ThAgSn in #194
functional: DFT (r2SCAN)
electrons per atom (filled shells, Th 6d): 3.0
band centre from the Fermi level (filled shells, Th 6d): -2.27 eV
electrons per atom (filled shells, Th 5f): 0.4
band centre from the Fermi level (filled shells, Th 5f): -1.71 eV
electrons per atom (filled shells, Ag 4d): 9.7
band centre from the Fermi level (filled shells, Ag 4d): -5.47 eV

Pd8Sn2As in P4/mmm
functional: DFT (r2SCAN)
electrons per atom (filled shells, Pd 4d): 9.3
band centre from the Fermi level (filled shells, Pd 4d): -3.27 eV
electrons per atom (filled shells, Sn 5s): 1.4
band centre from the Fermi level (filled shells, Sn 5s): -7.99 eV
electrons per atom (filled shells, Sn 5p): 2.5
band centre from the Fermi level (filled shells, Sn 5p): -4.46 eV

C₂H₇CeO₈S in #2
functional: r2SCAN+rVV10
electrons per atom (filled shells, C 2p): 2.4
band centre from the valence band top (filled shells, C 2p): -7.29 eV
electrons per atom (filled shells, O 2p): 4.8
band centre from the valence band top (filled shells, O 2p): -5.94 eV
electrons per atom (filled shells, S 3p): 1.2
band centre from the valence band top (filled shells, S 3p): -8.90 eV

Cr₄Pt₁₅Cu in #123
functional: DFT (r2SCAN)
electrons per atom (filled shells, Cr 3d): 4.9
band centre from the Fermi level (filled shells, Cr 3d): -2.23 eV
electrons per atom (filled shells, Pt 5d): 9.0
band centre from the Fermi level (filled shells, Pt 5d): -3.62 eV
electrons per atom (filled shells, Cu 3d): 9.7
band centre from the Fermi level (filled shells, Cu 3d): -2.24 eV

KZnPuSe₃ in #63
functional: r2SCAN+rVV10
electrons per atom (filled shells, K 3p): 6.0
band centre from the valence band top (filled shells, K 3p): -14.26 eV
electrons per atom (filled shells, Zn 3d): 10
band centre from the valence band top (filled shells, Zn 3d): -7.44 eV
electrons per atom (filled shells, Pu 6d): 2.1
electrons per atom (filled shells, Pu 5f): 5.4

Cr₂Rh₂N in #166
functional: DFT (r2SCAN)
electrons per atom (filled shells, Cr 3d): 4.7
band centre from the Fermi level (filled shells, Cr 3d): -2.75 eV
electrons per atom (filled shells, Rh 4d): 8.2
band centre from the Fermi level (filled shells, Rh 4d): -2.89 eV
electrons per atom (filled shells, N 2p): 4.1
band centre from the Fermi level (filled shells, N 2p): -5.90 eV

La₂Ru₂Ga in #64
functional: DFT (r2SCAN)
electrons per atom (filled shells, Ga 4s): 1.1
band centre from the Fermi level (filled shells, Ga 4s): -6.89 eV
electrons per atom (filled shells, Ga 4p): 2.0
band centre from the Fermi level (filled shells, Ga 4p): -2.60 eV

Hf₇N₈ in #2
functional: DFT (r2SCAN)
electrons per atom (filled shells, Hf 5d): 2.2
band centre from the Fermi level (filled shells, Hf 5d): -4.74 eV
electrons per atom (filled shells, N 2p): 4.1
band centre from the Fermi level (filled shells, N 2p): -5.07 eV

NpCo₂Ge₂ in #139
functional: DFT (r2SCAN)
electrons per atom (filled shells, Ge 4s): 1.3
band centre from the Fermi level (filled shells, Ge 4s): -9.31 eV
electrons per atom (filled shells, Ge 4p): 2.9
band centre from the Fermi level (filled shells, Ge 4p): -3.47 eV

Ba₃MnPu₂O₉ in #150
functional: r2SCAN+U
electrons per atom (filled shells, Ba 5p): 5.9
band centre from the valence band top (filled shells, Ba 5p): -12.18 eV
electrons per atom (filled shells, Mn 3d): 5.0
band centre from the valence band top (filled shells, Mn 3d): -2.70 eV
electrons per atom (filled shells, Pu 6d): 1.6
band centre from the valence band top (filled shells, Pu 6d): -3.95 eV

Pd₂GeSb in #26
functional: DFT (r2SCAN)
electrons per atom (filled shells, Sb 5s): 1.6
band centre from the Fermi level (filled shells, Sb 5s): -9.94 eV
electrons per atom (filled shells, Sb 5p): 3.2
band centre from the Fermi level (filled shells, Sb 5p): -4.08 eV

Ge₂Br₃F in #12
functional: r2SCAN+rVV10
electrons per atom (filled shells, F 2p): 5.6
band centre from the valence band top (filled shells, F 2p): -4.80 eV

LaAg₂Au₂ in #139
functional: DFT (r2SCAN)
electrons per atom (filled shells, Au 5d): 9.6
band centre from the Fermi level (filled shells, Au 5d): -4.82 eV

CsRb2SiF7 in P4/mbm
functional: DFT (r2SCAN)
electrons per atom (filled shells, F 2p): 5.7
band centre from the valence band top (filled shells, F 2p): -3.01 eV

C₁₈H₂₆N₂O₁₄S₂ in #2
functional: r2SCAN+rVV10
electrons per atom (filled shells, N 2p): 3.6
band centre from the valence band top (filled shells, N 2p): -7.40 eV
electrons per atom (filled shells, S 3p): 1.5
band centre from the valence band top (filled shells, S 3p): -6.97 eV

K₂PbNp₃S₈ in #160
functional: r2SCAN+rVV10
electrons per atom (filled shells, K 3p): 6.0
band centre from the valence band top (filled shells, K 3p): -13.01 eV
electrons per atom (filled shells, Pb 6s): 1.9
band centre from the valence band top (filled shells, Pb 6s): -7.11 eV
electrons per atom (filled shells, Pb 6p): 1.5
electrons per atom (filled shells, Np 6d): 2.3

La₈FeIn₂ in #12
functional: DFT (r2SCAN)
electrons per atom (filled shells, La 5d): 2.3
band centre from the Fermi level (filled shells, La 5d): -1.26 eV
electrons per atom (filled shells, La 4f): 0.1
band centre from the Fermi level (filled shells, La 4f): -0.90 eV
electrons per atom (filled shells, Fe 3d): 6.8
band centre from the Fermi level (filled shells, Fe 3d): -1.80 eV

MgS in #186
functional: DFT (r2SCAN)
electrons per atom (filled shells, S 3p): 5.5
band centre from the valence band top (filled shells, S 3p): -1.27 eV

Pd₅Zn₂In in #139
functional: DFT (r2SCAN)
electrons per atom (filled shells, In 5p): 2.0
band centre from the Fermi level (filled shells, In 5p): -3.69 eV

PuOs₃B₂ in #191
functional: DFT (r2SCAN)
electrons per atom (filled shells, Pu 6d): 2.4
band centre from the Fermi level (filled shells, Pu 6d): -3.12 eV
electrons per atom (filled shells, Pu 5f): 5.3
band centre from the Fermi level (filled shells, Pu 5f): -0.91 eV
electrons per atom (filled shells, Os 5d): 6.8
band centre from the Fermi level (filled shells, Os 5d): -3.07 eV

LaPd4Sb2 in P42/mnm
functional: DFT (r2SCAN)
electrons per atom (filled shells, Sb 5s): 1.5
band centre from the Fermi level (filled shells, Sb 5s): -10.04 eV
electrons per atom (filled shells, Sb 5p): 3.4
band centre from the Fermi level (filled shells, Sb 5p): -3.57 eV

C₁₄H₁₄MnN₄O₄ in #45
functional: r2SCAN+rVV10
electrons per atom (filled shells, N 2p): 3.5
band centre from the valence band top (filled shells, N 2p): -6.60 eV
electrons per atom (filled shells, H 1s): 0.5
band centre from the valence band top (filled shells, H 1s): -7.44 eV

Sc₅Bi₄Te in #87
functional: r2SCAN+rVV10
electrons per atom (filled shells, Sc 3d): 1.8
band centre from the Fermi level (filled shells, Sc 3d): -2.55 eV
electrons per atom (filled shells, Bi 6s): 1.7
band centre from the Fermi level (filled shells, Bi 6s): -11.41 eV
electrons per atom (filled shells, Bi 6p): 4.0
band centre from the Fermi level (filled shells, Bi 6p): -2.88 eV

RbTlRhCl₆ in #149
functional: r2SCAN+rVV10
electrons per atom (filled shells, Rb 4p): 6.0
band centre from the valence band top (filled shells, Rb 4p): -10.17 eV
electrons per atom (filled shells, Tl 6s): 1.6
band centre from the valence band top (filled shells, Tl 6s): -4.36 eV
electrons per atom (filled shells, Tl 6p): 1.0
electrons per atom (filled shells, Rh 4d): 7.5